First-principles data

## BiTe$_{3}$Y (R3m, no. 160)
rev-vdW-DF2 results
unit cell volume (hexagonal axes, 15 atoms): 513.9 Å³

## IrO$_{8}$Ru$_{3}$ (R-3, no. 148)
MACE-MPA-0 (machine-learned potential) results
unit cell volume (hexagonal axes, 36 atoms): 362.5 Å³